Computed values

1. monoclinic InCrTe₃ (#11): r2SCAN+rVV10 average atomic basin volume of indium from Bader analysis 21.5 Å³, average atomic basin volume of chromium from Bader analysis 12.6 Å³, average atomic basin volume of tellurium from Bader analysis 37.2 Å³
2. Pd2PtAs (Cmcm): r2SCAN Pd 4d PDOS at EF (states/eV/Pd atom) 0.30, Pt 5d PDOS at EF (states/eV/Pt atom) 0.29, As 4s PDOS at EF (states/eV/As atom) 0.091, As 4p PDOS at EF (states/eV/As atom) 0.32
3. tetragonal Hf₄CoGa (#124): r2SCAN cell volume per atom 18.8 Å^3/atom
4. fcc Pt(111)/hexagonal AlN(112̄0) stack: r2SCAN+rVV10 shortest interatomic distance across the interface 2.13 Å, interfacial dipole 1.23 eV